Computed values

## RuCo3Cu (11-20) [R3m], t_film = 7.6 Å
r²SCAN results
work function: 4.4 eV

## SrLaO (100) [C2/m], top layer 2 La, then 4 O
r2SCAN+rVV10 results
work function: 3.3 eV

## La2Zn2In (100) [P4/mbm], t_film = 14.4 Å
AM05 results
work function: 2.1 eV

## SrIn2Bi [Pmmn], (100) surface, 9.7 Å film
MS0 results
work function: 3.5 eV

## RhPdAuIn2 [Cmmm], (110) surface
r²SCAN results
work function: 4.4 eV

## Sc2Cr4Si5 (110) [Ibam], top layer Cr, then Sc
r²SCAN results
work function: 3.5 eV

## Ni2MnGa (001) [I4/mmm], top layer half a layer of MnGa, then 2 Ni
r²SCAN results
work function: 4.1 eV

## AgSn (110) [I4/m], t_film = 22.5 Å
r²SCAN results
work function: 4.3 eV

## LaY2Ni9 (10-11) [R-3m], top layer Ni, then Y
r²SCAN results
work function: 3.4 eV

## V6PtGa (110) [Pm-3], top layer half a layer of V, then 2 V and PtGa
r²SCAN results
work function: 4.0 eV

## Hf5Te4 (110) [I4/m]
r²SCAN results
work function: 3.5 eV

## MnB4 [Im-3m], (110) surface, no spin
r²SCAN results
work function: 5.0 eV

## LaMg2Ni9 (10-11) [R-3m], top layer half a layer of La, then Ni
r²SCAN results
work function: 3.2 eV

## NbW (101) [Cmmm]
r²SCAN results
work function: 3.9 eV

## SrSbAs (001) [P2_1/m], top layer Sr, then As
r2SCAN+rVV10 results
work function: 2.2 eV

## HfTi2Nb3 (311) [C2/m]
GGA-PBEsol results
work function: 4.5 eV